Computed values

Compound  Symmetry  System  Functional  Remark  Result
α-CaSiN$_{2}$  -  Ca vacancy, 8c position, (x, y, z) = (0.24, 0.51, 0.57)  r²SCAN with HSE06 band edges  -  (1-/2-) double acceptor level above the valence band 0.83 eV; (1-/2-) double acceptor level below the conduction band 3.91 eV
Ga$_{2}$TeS$_{2}$  Cc  Te antisite on the Ga site, Wyckoff position 4a (0, 0.07, 0)  HSE  further charges may be stable  (3+/2+) triple donor level above the valence band 0.05 eV; (3+/2+) triple donor level below the conduction band 2.48 eV; (2+/1+) double donor level above the valence band 0.08 eV; (2+/1+) double donor level below the conduction band 2.45 eV; (1+/1-) transition level above the valence band 1.26 eV; (1+/1-) transition level below the conduction band 1.27 eV